Within DFT (r2SCAN), CuLi2 (Fmmm) is found to have a unit-cell volume of 567.7 Å³ and a number of formula units Z of 12.
Nb3WSi8 (Immm) was studied in DFT (PBE), where its unit-cell volume equals 348.3 Å³ and its number of atoms in the cell equals 24.